DFT results

Task: estimate the r²SCAN result for the Ti-V-Pt compound Ti2VPt9 (P4/mmm).
Answer: net spin moment 0.1 Bohr magnetons per atom

Q: What does r²SCAN give for B6CdO18SnSr6 (R-3)?
A: The electron effective mass in the ab plane is 0.63 mₑ and the effective electron mass in the c direction is 0.54 mₑ.

Q: What does r²SCAN give for Sr2GeSi (P21/m)?
A: The bare plasma frequency ω_pl is 2.40 eV, the rms band velocity at the Fermi level is 4.78 ×10⁵ m/s, the ρ_0 × λ is 43.3 ×10⁻¹⁶ Ω m², the min. plasma freq. is 1.49 eV, the maximum plasma energy ħω_p is 3.16 eV and the figure of merit ρλ along the optimal transport axis is 26.5 ×10⁻¹⁶ Ω m².

Q: What does HSE06 give for Hf2SnF11 (hafnium tin fluoride) (Ibam)?
A: The maximum absolute site-projected moment within Sn spheres is 0.28 μB.

Q: What does r²SCAN and r²SCAN+rVV10 give for TiP2S6 (Fdd2)?
A: The refractive index n_a (E ∥ a) is 2.140, the n_b is 2.390 and the n_c is 2.718.

Q: What does r²SCAN give for the Ba-Au-Ga compound Ba2Au5Ga4 (Fmmm)?
A: The V_zz at the Ba nucleus is 8.01 ×10²¹ V/m², the asymmetry parameter η of the Ba EFG tensor is 0.88, the Ba quadrupolar coupling magnitude is 45.7 MHz, the highest-frequency Ba NQR line is 25.7 MHz, the V_zz at the Ga nucleus is -4.70 ×10²¹ V/m² and the asymmetry parameter η of the Ga EFG tensor is 0.86.

Q: What does r²SCAN give for Mg6CrS8 (magnesium chromium sulfide) (Fm-3m)?
A: The F_vib(50 K) is 40 meV per atom, the F_vib(100 K) is 38 meV per atom, the F_vib(200 K) is 25 meV per atom, the F_vib(298 K) is 1 meV per atom, the F_vib(600 K) is -111 meV per atom and the F_vib(1000 K) is -320 meV per atom.

Task: estimate the r²SCAN result for V9Ti2Re (Cmmm) (+3% biaxial strain in the (010) plane).
Answer: average volume per atom 14 Å³/atom

Task: estimate the HSE06 result for O_i in K2TeO3 (potassium tellurite) (P-3) (remark: further charges may be stable).
Answer: (-/0) acceptor level above the valence band 3.22 eV, (-/0) acceptor level below the conduction band 1.54 eV, (2-/-) double acceptor level above the valence band 3.28 eV and (2-/-) double acceptor level below the conduction band 1.48 eV

Task: estimate the r²SCAN+rVV10 result for a (100)-oriented surface of AlMg3PSb2 (C2221).
Answer: surface energy per unit area 0.6 J/m^2

Q: What does PBEsol+DMFT give for the Ag-Ni compound AgNi7 (P4/mmm) (cell parameters taken from AgCu7)?
A: The maximum long-time d-shell magnetic moment in the paramagnetic phase is 0.445 μB, the largest unscreened (instantaneous) d-shell local moment is 1.049 μB and the ratio of the quasiparticle effective mass to the band mass is 2.741.

Task: estimate the r²SCAN result for SbO(SO4) (P-1).
Answer: bulk modulus B 50 GPa

Task: estimate the PBEsol result for LaNi2Ga (R-3m).
Answer: Debye temperature Θ_D from the average sound velocity 273.1 K

Q: What does r²SCAN give for the Hf-Mn-Zn compound Hf2MnZn6 (P-3m1)?
A: The ⟨V_Bader⟩(Hf) is 16.0 Å³, the ⟨V_Bader⟩(Mn) is 13.8 Å³ and the ⟨V_Bader⟩(Zn) is 15.9 Å³.

Task: estimate the r²SCAN+SOC result for SnGe11 (tin germanide) (C222).
Answer: density of states within about 0.4 eV of the Fermi energy 0.027 states/eV per atom

Task: estimate the r²SCAN+rVV10 result for ORbTe2Zr2 (P-3m1).
Answer: computed band gap 0.0 eV